DFT results

compound, symmetry, functional, result
magnesium germanium nitride (MgGeN2), P63/mmc, OFR2, unit cell volume 109.2 Å³; number of atoms in the cell 8
Si2 Sn1, P-3m1, GFN1-xTB (tight binding), unit cell volume 149.2 Å³; number of atoms in the cell 6; volume per atom 24.87 Å³
SrCa3Ag6Al2, R3m, PBEsol, unit cell volume (hexagonal axes) 768.2 Å³; number of formula units Z 3
K2RuBr6, I4/mmm, r²SCAN+rVV10, unit cell volume 533.5 Å³; number of atoms in the cell 18; volume per atom 29.64 Å³
Nb2 O10 P1 V1, Pm, PBE, unit cell volume (14 atoms) 209.8 Å³
Ba2 Se6 Ti1 Zr1, Pmm2, PET-MAD-S 1.6 (machine-learned potential), unit cell volume 277.0 Å³; number of formula units Z 1
Ba1 Co1 Er2 O5, Immm, PBE, unit cell volume 244.4 Å³; number of formula units Z 2
FeO, Fm-3m, PBE, unit cell volume (Z = 4) 79.78 Å³
Al5 Cu1 Ni4, P4/m, vdW-DF, unit cell volume 127.4 Å³; number of formula units Z 1
Hf2ZrNbSi4, Pmm2, PET-OMat-S (machine-learned potential), unit cell volume 139.4 Å³; number of formula units Z 1
sulvanite-type Cu3TaSe4, P-43m, r²SCAN+rVV10, unit cell volume 177.0 Å³; number of atoms in the cell 8
cubic Laves phase lanthanum dialuminide, Fd-3m, MACE-MPA-0 (machine-learned potential), unit cell volume 538.8 Å³; number of atoms in the cell 24
CdZn4Se3Te2, R3m, Stillinger-Weber (force field), unit cell volume (hexagonal axes) 775.0 Å³; number of formula units Z 3; volume per atom 25.83 Å³
TiTaSiGe, Cm, PET-OMat-S (machine-learned potential), unit cell volume (Z = 2) 129.2 Å³
ZnCd2STe2, P3m1, HSE06, unit cell volume 179.8 Å³; number of formula units Z 1
A15 triniobium aluminide, -, PBEsol, unit cell volume 135.8 Å³; number of atoms in the cell 8
Al2 Pt1 Ti1, P3m1, r2SCAN, unit cell volume 62.62 Å³; number of formula units Z 1
Co1 K2 O3, C2/m, r2SCAN, unit cell volume (Z = 4) 421.9 Å³
α-SnS, Pnma, revPBE+D3, unit cell volume (8 atoms) 185.2 Å³
YCu5, F-43m, rSCAN, unit cell volume 341.6 Å³; number of formula units Z 4
C3 Si5, Pm, PET-MAD-S 1.6 (machine-learned potential), unit cell volume 100.7 Å³; number of formula units Z 1
InRhTe2, P-3m1, r²SCAN+rVV10, unit cell volume (4 atoms) 103.4 Å³
Al4 Ga3 P7, R3m, PET-MAD-S 1.6+D3(BJ) (machine-learned potential), unit cell volume (hexagonal axes) 844.4 Å³; number of atoms in the cell 42
As3 Li5 Sn1, C2/c, r2SCAN, unit cell volume 703.1 Å³; number of atoms in the cell 36